With r2SCAN+rVV10, we obtain for Fm-3m Th(100) on I4/mmm MoSi2(001) an interface separation energy of 3.46 J m⁻², a minimum atom–atom distance between film and substrate of 2.82 Å and a work function difference (Th minus MoSi2) of -1.16 eV.